Calculated properties

tetragonal Al7PY12 (I4/mcm) by DFT (r2SCAN) → unit cell volume (80 atoms) 2072 Å³
Cd2Ge3O8 (C2/m) by DFT-PBEsol → unit cell volume (26 atoms) 297.1 Å³, volume per atom 11.43 Å³
orthorhombic AlCuPt2 (Pmmm) by AM05 → unit cell volume (4 atoms) 54.17 Å³
orthorhombic AlFeO6Ti2 (Pmm2) by rev-vdW-DF2 → unit-cell volume (Z = 1) 111.8 Å³
tetragonal BeIr2PaSi (I4mm) by DFT (r2SCAN) → unit cell volume 156.4 Å³, number of formula units Z 2
monoclinic CuTa5 (C2/m) by hybrid DFT (HSE06) → conventional cell volume (Z = 2) 206.6 Å³
SbP6Cl3 (P31m) by r2SCAN+rVV10 → unit cell volume 248.8 Å³, number of formula units Z 1, volume per atom 24.88 Å³
RhCuAl2 (P4/mmm) by hybrid DFT (HSE06) → unit cell volume 52.72 Å³, number of atoms in the cell 4
orthorhombic BeLa2O4 (Pnma) by hybrid DFT (HSE06) → cell volume 417.8 Å³, number of formula units Z 4, volume per atom 14.92 Å³
hexagonal C2InMo4Zn (P-6m2) by SOGGA11 → unit-cell volume 114.2 Å³, number of atoms in the cell 8
orthorhombic HfO4Sn (P21212) by PET-MAD-S 1.6 (machine-learned potential) → volume of the unit cell (Z = 2) 144.6 Å³
cubic Y2O3 (Ia-3) by DFT (r2SCAN) → volume of the unit cell (80 atoms) 1194 Å³
orthorhombic Ag3Co (Pmm2) by DFT-PBE → volume of the unit cell 64.89 Å³, number of atoms in the cell 4, volume per atom 16.22 Å³
monoclinic AgAsHgO3 (Cc) by r2SCAN+D3(BJ) → cell volume 353.6 Å³, number of formula units Z 4
triclinic As8Mo2NbTa (P1) by DFT (r2SCAN) → unit cell volume 211.1 Å³, number of formula units Z 1, volume per atom 17.59 Å³
orthorhombic Ag2HfSe3 (Imm2) by DFT (r2SCAN) → unit cell volume 330.2 Å³, number of formula units Z 2, volume per atom 27.52 Å³
rhombohedral Ba2Nb2O8Sr (R-3m) by DFT-PBEsol → volume of the conventional unit cell (hexagonal axes, Z = 3) 647.1 Å³
MnIrP (Pnma) by DFT (r2SCAN) → cell volume V 164.8 Å³, number of atoms in the cell 12
Ge2N2O (Cmc21) by SevenNet-0 (machine-learned potential) → volume of the unit cell (20 atoms) 286.1 Å³
tetragonal AuNiPdZn (P4222) by DFT-PBE → volume of the conventional unit cell 228.4 Å³, number of formula units Z 4, volume per atom 14.28 Å³
trigonal S2Ta2Te4W (P3m1) by r2SCAN+D3(BJ) → cell volume V 218.7 Å³, number of formula units Z 1
tetragonal Na2CoP2O7 (sodium cobalt pyrophosphate) (P-421m) by r2SCAN+U+rVV10 → volume of the conventional unit cell (Z = 2) 300.2 Å³
orthorhombic Mg2NiO4 (Cmmm) by MACE-MPA-0 (machine-learned potential) → cell volume V (Z = 2) 147.9 Å³
orthorhombic Be2H5Li (C2221) by DFT-PBE → cell volume V 282.2 Å³, number of atoms in the cell 32
monoclinic PtSeTe (C2/m) by r2SCAN+D3(BJ) → volume of the unit cell 278.2 Å³, number of atoms in the cell 12
Ta2Nb2C3N (Cmm2) by DFT-PBE → unit cell volume 183.0 Å³, number of formula units Z 2, volume per atom 11.44 Å³
orthorhombic WSi2 (tungsten disilicide) (Cccm) by DFT (r2SCAN) → conventional cell volume (24 atoms) 321.1 Å³, volume per atom 13.38 Å³
orthorhombic Bi2O3 (bismuth oxide) (Fdd2) by DFT (r2SCAN) → unit-cell volume (40 atoms) 706.0 Å³
monoclinic Mo3Se4Te2 (C2/c) by r2SCAN+rVV10 → unit cell volume (Z = 4) 810.4 Å³, volume per atom 22.51 Å³
AgCuAl2 (Pmmm) by DFT-PBEsol → unit cell volume 58.56 Å³, number of atoms in the cell 4, volume per atom 14.64 Å³
tetragonal Au2HgSnTe4 (I-42m) by PET-MAD-S 1.6 (machine-learned potential) → volume of the unit cell (16 atoms) 533.7 Å³
Ba2CeMoO6 (I4/m) by r2SCAN+U → unit cell volume (20 atoms) 308.2 Å³